AlGaN2(100) [Pmc21] [wurtzite (11-20)] covered by CoGa(110) [Pm-3m] by r²SCAN+rVV10 → closest atomic contact across the interface 2.02 Å, interface dipole potential 0.16 eV
F-43m GaSb(100) on I-42d CdSnAs2(100), fit 3 by r²SCAN+rVV10 → minimum atom–atom separation across the interface 2.43 Å
Si(110) [Fd-3m] covered by BaAu2O4(112) [I41/a] by r²SCAN+rVV10 → closest atomic contact across the interface 1.64 Å
MoS2(0001) [R3m] covered by NbN(100) [Fm-3m] by r²SCAN+rVV10 → closest atomic contact across the interface 2.68 Å, interface dipole potential -1.45 eV